{"compound": "BaB2C4", "space_group": "C2", "system": "(001) surface", "method": "r²SCAN", "work function φ [eV]": 2.09}
{"compound": "BaCdSb2", "space_group": "I4/mmm, No. 139", "system": "(001) facet, terminated by a half layer of Ba, with 2 Sb beneath", "method": "r2SCAN+rVV10", "work function φ [eV]": 1.22}